Calculated properties

ScBa$_{2}$O$_{3}$F in P4/nmm; HSE; atomic volume: 16.7 A^3/atom
Tl$_{2}$Li$_{3}$ in R$\bar{3}$m; r²SCAN; width of the photon-energy range with hyperbolic dispersion: 0.00 eV; average interband contribution to Im(ε) in the 800–2500 nm range: 22
Na2PtH6 in Fm-3m, Nd on Na's site; r2SCAN with HSE06 band edges; ZPL position for hole capture by a center of charge +1: 3.38 eV; relaxation energy for hole capture in charge state +1: 0.49 eV; average phonon energy for hole capture in charge state +1: 154 meV; classical barrier for nonradiative hole capture in charge state +1: 4.29 eV; E$_{em}$ (radiative h⁺ capture, initial charge +1): 2.89 eV
Cu2MgSiTe4 in I-42m; r2SCAN+rVV10 and r2SCAN; Fröhlich polaron constant α of conduction electrons: 0.181; polaron binding energy E$_{pol}$ (electron): 5.9 meV; polaron-renormalized electron effective mass: 0.36 m_0; hole–LO-phonon Fröhlich coupling α$_{h}$: 0.229; E$_{bind}$ of the hole polaron: 7.5 meV; m* (hole polaron): 0.52 m_0